Calculated properties

cubic ZrGe (No. 225)
functional: optB86b-vdW
conventional cell volume: 163.0 Å³
number of atoms in the cell: 8
volume per atom: 20.37 Å³

orthorhombic Y$_2$PdCuAl$_4$ (No. 38)
functional: PET-OMAD-S (machine-learned potential)
unit cell volume (Z = 2): 289.9 Å³

monoclinic InZnSiN$_3$ (No. 9)
functional: PBEsol
unit cell volume: 283.1 Å³
number of formula units Z: 4
volume per atom: 11.80 Å³

tetragonal Cr$_3$Rh$_4$ (No. 139)
functional: r2SCAN
unit cell volume: 179.4 Å³
number of formula units Z: 2

Mg2PbGeAs4 (I-4)
functional: r2SCAN
unit cell volume (Z = 2): 430.1 Å³
volume per atom: 26.88 Å³

Heusler Ni$_2$MgSn
functional: PBE
volume of the unit cell: 236.1 Å³
number of atoms in the cell: 16
volume per atom: 14.76 Å³

tetragonal Ba$_2$Mg$_2$As$_2$O (No. 139)
functional: r2SCAN
unit-cell volume (14 atoms): 331.9 Å³
volume per atom: 23.70 Å³

In2GaP3 (P3m1)
functional: MACE-MPA-0 (machine-learned potential)
unit cell volume (6 atoms): 149.0 Å³

orthorhombic ordered Ba$_{0.5}$Sr$_{0.5}$CaSn (No. 31)
functional: PET-MAD-S 1.6 (machine-learned potential)
unit-cell volume: 438.2 Å³
number of atoms in the cell: 12

orthorhombic Cu$_3$Se$_2$ (No. 35)
functional: r2SCAN
unit-cell volume: 347.1 Å³
number of formula units Z: 4
volume per atom: 17.35 Å³

monoclinic Cu$_8$AgAu (No. 10)
functional: PBEsol
conventional cell volume (10 atoms): 126.7 Å³

triclinic Ag$_2$CdSnS$_2$Se$_2$ (No. 1)
functional: PBEsol
unit cell volume: 203.2 Å³
number of atoms in the cell: 8

hexagonal ZrGeSi (No. 187)
functional: r2SCAN
unit cell volume (3 atoms): 53.34 Å³

rhombohedral FeHfO$_3$ (No. 148)
functional: PET-OMat-S (machine-learned potential)
cell volume (hexagonal axes, 30 atoms): 363.3 Å³

orthorhombic CdHfTiO$_5$ (No. 36)
functional: PBEsol
unit-cell volume: 425.0 Å³
number of atoms in the cell: 32

cubic PbSn$_3$Te$_4$ (No. 221)
functional: r2SCAN+rVV10
volume of the unit cell (Z = 1): 259.0 Å³

hexagonal ScIr$_3$B$_2$ (No. 191)
functional: GAM
cell volume (6 atoms): 76.58 Å³
volume per atom: 12.76 Å³

Ca2ZnSi (Fm-3m)
functional: r2SCAN
volume of the unit cell: 375.8 Å³
number of formula units Z: 4

trirutile-type Li$_2$MoF$_6$ (No. 136)
functional: r2SCAN
cell volume (Z = 2): 198.9 Å³

monoclinic In$_5$GaPSbAs$_4$ (No. 8)
functional: WC
unit cell volume: 677.9 Å³
number of formula units Z: 2

monoclinic TiSnO$_4$ (No. 14)
functional: rigid-ion Morse (force field)
unit cell volume (Z = 2): 125.9 Å³

orthorhombic Cs$_2$TlSb (No. 44)
functional: PET-OMAD-S+D3(BJ) (machine-learned potential)
remark: doubtful: it relaxed to a cell whose proportions differ from the given one's by over 8%
cell volume (Z = 2): 312.7 Å³
volume per atom: 39.08 Å³

monoclinic Ag$_2$GaAlO$_4$ (No. 15)
functional: r2SCAN
volume of the conventional unit cell: 367.4 Å³
number of formula units Z: 4

tetragonal MnZn$_2$S$_3$ (No. 119)
functional: PBEsol
volume of the unit cell (Z = 2): 231.8 Å³